{"compound": "lanthanum zirconium oxide (La2Zr2O7)", "space_group": "C2/m", "system": "p-type carriers", "method": "HSE06 + spin-orbit coupling", "Seebeck coefficient (1e+18 cm⁻³ doping, 600 K) [uV/K]": 779, "Seebeck coefficient (1e+19 cm⁻³ doping, 600 K) [uV/K]": 581, "Seebeck coefficient (1e+20 cm⁻³ doping, 600 K) [uV/K]": 383, "Seebeck coefficient (1e+21 cm⁻³ doping, 600 K) [uV/K]": 190}
{"compound": "Cu (100) [Fm-3m]/FeP2 (101) [Pnnm] junction", "method": "r²SCAN+rVV10", "minimum atom–atom distance between film and substrate [angstrom]": 2.27, "interface dipole [eV]": -0.44}
{"compound": "MgZn2O3", "space_group": "Imm2", "system": "temperature: 300", "method": "Boltzmann equation in r²SCAN", "average lattice thermal conductivity at 300 K (r2SCAN) [W/m-K]": 34.5, "lowest directional κL at 300 K (r2SCAN, phonon BTE) [W/m-K]": 29.74, "ratio of maximum to minimum directional lattice thermal conductivity at 300 K from the Boltzmann transport equation with the r2SCAN functional": 1.37, "r2SCAN Boltzmann-equation mean phonon linewidth relative to frequency at 300 K [%]": 1.00, "ratio of coherence conductivity κc to total lattice thermal conductivity κL at 300 K (BTE with the r2SCAN functional) [%]": 0.00}
{"compound": "(110) TiNbMoAl surface", "space_group": "P4mm", "system": "9.2 Å slab", "method": "PET-OMat-S (machine-learned potential)", "surface formation energy [J/m²]": 2.07}
{"compound": "HfGe on ZnO(10-10)", "method": "r2SCAN", "interfacial energy γ [J/m²]": -1.91}
{"compound": "chromium titanium aluminium carbide (TiCr2AlC2)", "space_group": "P63/mmc", "system": "(10-12) slab, Cr termination above a half layer of Al2C2, Cr, C and 2 Ti", "method": "r2SCAN", "Cr surface-atom displacement along the outward normal, referenced to the slab center [angstrom]": -0.28}
{"compound": "CeMgGa", "space_group": "P-62m", "method": "r2SCAN", "calculated electronic band gap [eV]": 0.00}
{"compound": "(10-10) Pd3Te8 surface", "space_group": "R-3", "method": "RPBE", "Ead of H using RPBE [eV]": 0.278, "E_ads of CO (RPBE) [eV]": -0.01, "RPBE adsorption energy difference ΔE_H − ΔE_CO [eV]": 0.29}
{"compound": "Ag2SnGeS4", "space_group": "Pmn21", "method": "r2SCAN", "enthalpy of formation [eV/atom]": -0.34}
{"compound": "orthorhombic perovskite potassium calcium trifluoride", "system": "S at the F position (SF), on the 8d position, fractional coordinates 0.21, 0.54, 0.71", "method": "r²SCAN with HSE06 band edges", "remark": "further charges may be stable", "emission linewidth at 300 K for hole capture by the -1 charge state [eV]": 0.68}
{"compound": "NiC2N2S2", "space_group": "C2/m", "system": "neutral native C interstitial (C_i), 42-atom simulation cell, with respect to the elemental phases", "method": "r2SCAN", "remark": "doubtful: it includes the strain energy of another functional's geometry", "defect formation enthalpy ΔHf [eV]": 2.70}
{"compound": "Nb5Fe", "space_group": "P4/mmm", "method": "HSE06", "average volume per atom [Å³ per atom]": 17.1}
{"compound": "La3Pd7B2", "space_group": "R-3m", "method": "r2SCAN", "unscreened intraband plasma energy [eV]": 3.26, "smallest eigenvalue of the unscreened plasma frequency tensor [eV]": 3.02, "lowest plasmon energy [eV]": 11.06, "plasmonic quality factor −ε1/ε2 at 633 nm": 0.04, "solar absorptance of an opaque sample [%]": 44, "visible light transmission (VLT) through a 10 nm film [%]": 27}
{"compound": "Li4AlRhO6", "space_group": "C2", "method": "HSE06", "calculated lowest direct bandgap [eV]": 1.15}
{"compound": "Fe4Co3Ni", "space_group": "Im-3m", "method": "r2SCAN", "enthalpy of formation [eV/atom]": -0.15}
{"compound": "C10H13NO", "space_group": "P21", "method": "r²SCAN+rVV10 shifted to the HSE06 gap", "refractive index n at 44° from [100] (λ = 589 nm)": 1.65, "index of refraction along b at a wavelength of 589 nm": 1.70, "refractive index n for 589 nm light polarised at 29° to the c axis": 1.82}